Calculated properties

formula  space group  functional  direct absorption onset at α = 1 μm⁻¹ [eV]  computed absorption onset energy minus bandgap [eV]  direct absorption onset at α = 10 μm⁻¹ [eV]  linear absorption coefficient (direct transitions, 589 nm) [per μm]  η_max of an ideal 0.5 μm thick solar cell (direct transitions only) [%]
AgNi(SO4)F  P-1, no. 2  r2SCAN+U shifted to the HSE06 gap  4.93  0.12  6.50  0.00  0.0
Ca2NiMnCm2O8  Cm  r2SCAN+U shifted to the HSE06 gap  2.85  0.02  3.01  0.00  6.2
MgCoF6  P-31c  r2SCAN+U shifted to the HSE06 gap  3.70  0.17  4.11  0.00  0.5
Ag2Zn(CO3)2  R-3, no. 148  r2SCAN shifted to the HSE06 gap  3.81  0.68  5.68  0.00  0.3
strontium zinc oxide SrZn2O3  Immm, no. 71  r2SCAN shifted to the HSE06 gap  3.72  0.73  4.68  0.00  0.4
Rb2TeOF4  Cmcm, no. 63  r2SCAN shifted to the HSE06 gap  6.65  0.08  6.77  0.00  0.0
CaCoTeO6  Cc  r2SCAN+U shifted to the HSE06 gap  2.98  0.05  3.43  0.00  4.7
AuScO2  P63/mmc  r2SCAN shifted to the HSE06 gap  3.01  0.00  3.08  0.00  4.5